We ran DFT-PBEsol on LuV2 in P6/mmm (in the UV2 lattice) (remark: doubtful) and found that its density of states within about 0.2 eV of the Fermi level is 1.828 states/eV per atom.

When IrCo2PtAl4 in R-3m is calculated with DFT (LDA), the density of states within about 0.2 eV of the Fermi level is 0.522 states/eV per atom, the spin polarisation near the Fermi level is 21.00 % and the largest spin moment on one atom is 0.486 μB.